AgInSn (space group F-43m) by r²SCAN => volume of the conventional unit cell 310.2 Å³, number of atoms in the cell 12, volume per atom 25.85 Å³
ScTi4N5 (space group R-3m) by r²SCAN => volume of the conventional unit cell (hexagonal axes, 30 atoms) 294.0 Å³, volume per atom 9.800 Å³
C3Fe17Tb2 (space group R-3m) by r²SCAN => cell volume V (hexagonal axes, 66 atoms) 824.3 Å³
β-dilithium sulfate by r²SCAN => cell volume 326.7 Å³, number of atoms in the cell 28
BaCl6LaLi (space group P3) by r²SCAN+rVV10 => unit-cell volume 222.3 Å³, number of atoms in the cell 9
Au (gold) (space group Im-3m) by PET-OMAD-S (machine-learned potential) => cell volume V (2 atoms) 33.96 Å³
Nb2S5 (space group I4/mmm) by GGA-PBEsol => conventional cell volume 470.2 Å³, number of atoms in the cell 14, volume per atom 33.59 Å³
CaTiF6 (calcium fluorotitanate) (space group Fm-3m) by r²SCAN+D3(BJ) => volume of the unit cell (Z = 4) 556.0 Å³, volume per atom 17.38 Å³
ScZn2 (space group P-3m1) by vdW-DF3-opt2 => unit cell volume 99.12 Å³, number of atoms in the cell 6
Al2Ga2NP3 (space group Cm) by GGA-PBEsol => unit cell volume (16 atoms) 288.7 Å³
BiInS3 (space group R-3) by r²SCAN => volume of the conventional unit cell (hexagonal axes) 746.9 Å³, number of atoms in the cell 30
CoGaGe (space group R-3m) by r²SCAN => unit cell volume (hexagonal axes, 18 atoms) 262.3 Å³